Computed values

Within r²SCAN+SOC, n-type carriers in Hg(NH2)Cl (mercury amide chloride) in Pmma, #51 is found to have a maximum power factor divided by relaxation time at 300 K of 3.4 ×10¹⁰ W/(m K² s), a maximum power factor divided by relaxation time at 600 K of 9.3 ×10¹⁰ W/(m K² s) and a maximum power factor divided by relaxation time at 900 K of 16 ×10¹⁰ W/(m K² s).
Within HSE06+SOC, n-type carriers in Zn2SnF6 (zinc tin fluoride) in P-31m, #162 is found to have a maximum power factor divided by relaxation time at 300 K of 3.1 ×10¹⁰ W/(m K² s), a maximum power factor divided by relaxation time at 600 K of 14 ×10¹⁰ W/(m K² s) and a maximum power factor divided by relaxation time at 900 K of 26 ×10¹⁰ W/(m K² s).
Within r²SCAN+SOC, n-type carriers in AgSnSbS4 in Imma, #74 (remark: The undoped crystal's own electrons and holes change the coefficient by 10 μV/K or more up to 10¹⁹ per cm³ at 300 K, up to 10²⁰ at 600 K and up to 10²⁰ at 900 K, and the second set's often at heavier doping and lower temperature too. Those values hang on the gap, and on giving electrons and holes the same relaxation time. r2SCAN usually makes a gap too narrow. HSE06 gives these bands a gap of 0.43 eV) is found to have a maximum power factor divided by relaxation time at 300 K of 3.9 ×10¹⁰ W/(m K² s), a maximum power factor divided by relaxation time at 600 K of 12 ×10¹⁰ W/(m K² s) and a maximum power factor divided by relaxation time at 900 K of 21 ×10¹⁰ W/(m K² s).
N-type carriers in Zr2FePtSb2 (zirconium iron platinum antimonide) in I-42d, #122 was studied in HSE06+SOC, where its maximum power factor divided by relaxation time at 300 K equals 16 ×10¹⁰ W/(m K² s), its maximum power factor divided by relaxation time at 600 K equals 45 ×10¹⁰ W/(m K² s) and its maximum power factor divided by relaxation time at 900 K equals 69 ×10¹⁰ W/(m K² s).